Crystal & Space group & Theory & Result \\
\hline
La2ZrRh4Ge3 & P-4m2 & r2SCAN & nearest neighbours (Rh–Ge) 2.49 Å; nearest neighbours (Zr–Rh) 2.65 Å; nearest neighbours (La–Ge) 3.23 Å \\
Fe(IO$_3$)$_3$ & P6$_3$ & r2SCAN & nearest neighbours (I–O) 1.79 Å; nearest neighbours (Fe–O) 2.00 Å \\
Ca$_2$Cu$_4$GeSi & P$\bar{3}$m1 & r2SCAN & nearest neighbours (Cu–Si) 2.41 Å; nearest neighbours (Cu–Ge) 2.42 Å; nearest neighbours (Ca–Cu) 2.89 Å \\
Y$_5$Zr$_4$Co$_4$ & I4/m & r2SCAN & nearest neighbours (Zr–Co) 2.60 Å; nearest neighbours (Y–Co) 2.88 Å \\
InSn$_3$I$_8$ & R$\bar{3}$m & r2SCAN+rVV10 & nearest neighbours (In–I) 3.14 Å; nearest neighbours (Sn–I) 3.17 Å \\
Ca2HfH8 & Imm2 & r2SCAN & nearest neighbours (Hf–H) 1.89 Å; nearest neighbours (Ca–H) 2.23 Å \\
CuPtS$_2$ & Pmna & r2SCAN & nearest neighbours (Cu–S) 2.29 Å; nearest neighbours (Pt–S) 2.32 Å \\
Eu$_2$Mg(BO$_3$)$_2$ & C2/m & r2SCAN & nearest neighbours (B–O) 1.37 Å; nearest neighbours (Mg–O) 2.07 Å; nearest neighbours (Eu–O) 2.57 Å \\